Calculated properties

Formula & Space group & Method & Result \\
\hline
hexagonal Dy(OH)3 & P63/m & r2SCAN & Fröhlich α (electrons) 2.90; binding energy of the electron polaron 185 meV; effective mass of the electron polaron 1.0 mₑ; hole Fröhlich coupling constant 4.28; hole polaron stabilization energy 275 meV; average LO phonon energy 61 meV \\
La$_{2}$ZrSe$_{5}$ (lanthanum zirconium selenide) & Pnma & r²SCAN+rVV10 and r²SCAN & Fröhlich α (electrons) 1.21; binding energy of the electron polaron 29 meV; effective mass of the electron polaron 0.94 mₑ; hole Fröhlich coupling constant 0.940; hole polaron stabilization energy 22 meV; m* (hole polaron) 0.51 mₑ \\
HfP2O6F2 & P-3m1 & r²SCAN+rVV10 and r²SCAN & Fröhlich α (electrons) 3.54; binding energy of the electron polaron 264 meV; effective mass of the electron polaron 2.9 mₑ; hole Fröhlich coupling constant 5.50; average LO phonon energy 71 meV \\
Mg3Nb2O8 & Cmce & r2SCAN & Fröhlich α (electrons) 4.15; binding energy of the electron polaron 355 meV; average LO phonon energy 81 meV \\
LaAu$_{3}$Sc$_{4}$O$_{12}$ (lanthanum gold scandium oxide) & Im$\bar{3}$ & r2SCAN & Fröhlich α (electrons) 2.26; binding energy of the electron polaron 140 meV; effective mass of the electron polaron 2.1 mₑ; hole Fröhlich coupling constant 2.72; hole polaron stabilization energy 170 meV; m* (hole polaron) 3.5 mₑ \\
B1 aluminum nitride & - & r2SCAN & Fröhlich α (electrons) 1.11; binding energy of the electron polaron 126 meV; effective mass of the electron polaron 0.51 mₑ; hole Fröhlich coupling constant 1.76; hole polaron stabilization energy 202 meV; m* (hole polaron) 1.5 mₑ \\
AsBiSe$_{2}$Te & R3m & r²SCAN+rVV10 and r²SCAN & Fröhlich α (electrons) 0.317; binding energy of the electron polaron 5.8 meV; effective mass of the electron polaron 0.12 mₑ; hole Fröhlich coupling constant 0.455; hole polaron stabilization energy 8.5 meV; m* (hole polaron) 0.28 mₑ \\
ordered inverse spinel magnesium orthostannate & P4$_{1}$22 & r2SCAN & Fröhlich α (electrons) 1.41; binding energy of the electron polaron 116 meV; effective mass of the electron polaron 0.45 mₑ; hole Fröhlich coupling constant 3.85; hole polaron stabilization energy 327 meV \\
Ba2(NO3)(OH)3 & P-62m & r2SCAN & Fröhlich α (electrons) 9.59; hole Fröhlich coupling constant 5.91; average LO phonon energy 40 meV \\
BaP$_{4}$Te$_{2}$ & Pnma & r²SCAN+rVV10 and r²SCAN & Fröhlich α (electrons) 0.816; binding energy of the electron polaron 10 meV; effective mass of the electron polaron 0.62 mₑ; hole Fröhlich coupling constant 0.927; hole polaron stabilization energy 12 meV; m* (hole polaron) 0.73 mₑ \\
ErFS & P4/nmm & r2SCAN & Fröhlich α (electrons) 1.41; binding energy of the electron polaron 63 meV; effective mass of the electron polaron 0.50 mₑ; hole Fröhlich coupling constant 1.97; hole polaron stabilization energy 88 meV; m* (hole polaron) 1.1 mₑ \\
Dy$_{2}$OS$_{2}$ & Pnma & r2SCAN & Fröhlich α (electrons) 1.60; binding energy of the electron polaron 71 meV; effective mass of the electron polaron 0.70 mₑ; hole Fröhlich coupling constant 2.42; hole polaron stabilization energy 111 meV; m* (hole polaron) 2.3 mₑ \\
ordered InAs$_{0.5}$P$_{0.5}$ & I$\bar{4}$2d & r²SCAN+rVV10 and r²SCAN & Fröhlich α (electrons) 0.077; binding energy of the electron polaron 2.8 meV; effective mass of the electron polaron 0.044 mₑ; hole Fröhlich coupling constant 0.246; hole polaron stabilization energy 8.8 meV; m* (hole polaron) 0.45 mₑ \\
AlAsSSi & P3m1 & r²SCAN+rVV10 and r²SCAN & Fröhlich α (electrons) 0.257; binding energy of the electron polaron 13 meV; effective mass of the electron polaron 0.56 mₑ; hole Fröhlich coupling constant 0.320; hole polaron stabilization energy 16 meV; m* (hole polaron) 0.60 mₑ \\
N$_{2}$Se$_{2}$Te & C2/m & r²SCAN+rVV10 and r²SCAN & Fröhlich α (electrons) 1.31; binding energy of the electron polaron 25 meV; effective mass of the electron polaron 0.28 mₑ; average LO phonon energy 20 meV \\
potassium orthogermanate & P$\bar{1}$ & r2SCAN & Fröhlich α (electrons) 3.29; binding energy of the electron polaron 138 meV; effective mass of the electron polaron 0.93 mₑ; average LO phonon energy 40 meV \\
cubic LiO$_{2}$Rh & - & r2SCAN & Fröhlich α (electrons) 2.18; binding energy of the electron polaron 121 meV; effective mass of the electron polaron 1.9 mₑ; hole Fröhlich coupling constant 4.15; hole polaron stabilization energy 237 meV; m* (hole polaron) 12 mₑ \\
potassium monophosphide & P2$_{1}$2$_{1}$2$_{1}$ & r²SCAN+rVV10 and r²SCAN & Fröhlich α (electrons) 1.81; binding energy of the electron polaron 36 meV; effective mass of the electron polaron 0.91 mₑ; hole Fröhlich coupling constant 2.58; hole polaron stabilization energy 52 meV; m* (hole polaron) 2.2 mₑ \\
paralstonite barium calcium carbonate & - & r2SCAN & Fröhlich α (electrons) 4.34; binding energy of the electron polaron 226 meV; effective mass of the electron polaron 3.1 mₑ; hole Fröhlich coupling constant 8.60; average LO phonon energy 49 meV \\
B$_{6}$Mg$_{4}$O$_{12}$Se & I$\bar{4}$3m & r2SCAN & Fröhlich α (electrons) 2.13; binding energy of the electron polaron 174 meV; effective mass of the electron polaron 0.72 mₑ; hole Fröhlich coupling constant 5.09; hole polaron stabilization energy 436 meV; m* (hole polaron) 14 mₑ \\
magnesium gallium selenide & R$\bar{3}$m & r²SCAN+rVV10 and r²SCAN & Fröhlich α (electrons) 0.421; binding energy of the electron polaron 13 meV; effective mass of the electron polaron 0.15 mₑ; average LO phonon energy 31 meV \\
OSZn$_{2}$ & I$\bar{4}$2d & r2SCAN & Fröhlich α (electrons) 0.616; binding energy of the electron polaron 34 meV; effective mass of the electron polaron 0.21 mₑ; hole Fröhlich coupling constant 1.61; hole polaron stabilization energy 91 meV; average LO phonon energy 55 meV \\
eulytite (bismuth orthosilicate) & - & r2SCAN & Fröhlich α (electrons) 4.50; binding energy of the electron polaron 272 meV; hole Fröhlich coupling constant 3.95; hole polaron stabilization energy 237 meV; m* (hole polaron) 4.1 mₑ; average LO phonon energy 57 meV \\
BTGS & P321 & r2SCAN & Fröhlich α (electrons) 2.97; binding energy of the electron polaron 173 meV; effective mass of the electron polaron 1.3 mₑ; hole Fröhlich coupling constant 8.60; average LO phonon energy 56 meV \\